Formula, Space group, Functional, Result
cubic LaCaAlTiO6, "F-43m, No. 216", DFT (PBE), cell volume V 455.0 Å³; number of atoms in the cell 40
anglesite (PbSO4), "Pnma, No. 62", r2SCAN meta-GGA, cell volume V 319.9 Å³; number of atoms in the cell 24; volume per atom 13.33 Å³
monoclinic CdZn4S4Te, "C2, No. 5", r2SCAN meta-GGA, cell volume V 445.2 Å³; number of atoms in the cell 20
Ru2HfGe, Fm-3m, HSE06 hybrid DFT, cell volume V 238.2 Å³; number of atoms in the cell 16
trigonal Pd2AuSn2, "P-3m1, No. 164", r2SCAN meta-GGA, cell volume V (5 atoms) 98.85 Å³; volume per atom 19.77 Å³
Ti2AgAl3, R-3m, TM, cell volume V (hexagonal axes) 287.5 Å³; number of formula units Z 3
NaTlTe2, I4/mcm, HSEsol, cell volume V 490.2 Å³; number of atoms in the cell 16
alpha-cristobalite SiO2, P41212, PET-OMat-S (machine-learned potential), cell volume V (Z = 4) 183.3 Å³
β-FeB, -, r2SCAN meta-GGA, cell volume V (Z = 4) 65.18 Å³
monoclinic BaMnSbSe4, "C2/m, No. 12", r2SCAN meta-GGA, cell volume V (28 atoms) 894.9 Å³; volume per atom 31.96 Å³
tetragonal BaSrTi2O6, "P4/mmm, No. 123", DFT (PBEsol), cell volume V (10 atoms) 121.5 Å³
tetragonal CaFe2Al3, "P4/mmm, No. 123", r2SCAN meta-GGA, cell volume V (6 atoms) 97.57 Å³
cubic VMnAl2, "F-43m, No. 216", HSE06 hybrid DFT, cell volume V (16 atoms) 199.7 Å³; volume per atom 12.48 Å³
rhombohedral Pt3AuSb8, "R-3, No. 148", r2SCAN meta-GGA, cell volume V (hexagonal axes) 846.5 Å³; number of formula units Z 3; volume per atom 23.51 Å³
rhombohedral ThSc3Ru4, "R-3m, No. 166", r2SCAN meta-GGA, "cell volume V (hexagonal axes, 24 atoms) 422.2 Å³"
cuprite (Cu2O), -, DFT (PBEsol), cell volume V (Z = 2) 75.79 Å³